When Fm-3m Co(111) on Fm-3m TiC(100) is calculated with r²SCAN+rVV10, the work of separation W$_{sep}$ is 3.44 J/m2, the minimum atom–atom distance between film and substrate is 2.07 Å and the contact potential difference Φ(Co) − Φ(TiC) is 0.399 eV. We ran r²SCAN+rVV10 on P4$_{2}$/nmc ZrO$_{2}$(101) deposited on F$\bar{4}$3m BeSe(111)B, coincidence cell 4 and found that its work of separation W$_{sep}$ is 1.42 J/m2, its minimum atom–atom distance between film and substrate is 1.47 Å and its interfacial dipole energy is -0.323 eV. We ran r²SCAN+rVV10 on a Bi(0001) coating on M′-fergusonite-type YTaO$_{4}$($\bar{1}$11) (remark: this method failed a lab check: a work of adhesion's change between two substrates) and found that its work of separation W$_{sep}$ is 0.32 J/m2, its interfacial work of adhesion (bounded above by 2γ of the metal) is 0.32 J/m2 and its equilibrium wetting angle θ$_{eq}$ is 88 deg. When P4/mbm Hf$_{3}$Si$_{2}$(111) deposited on P6$_{3}$mc AlN(10$\bar{1}$0) is calculated with r²SCAN+rVV10 (remark: this method failed a lab check: work of separation), the work of separation W$_{sep}$ is 2.80 J/m2.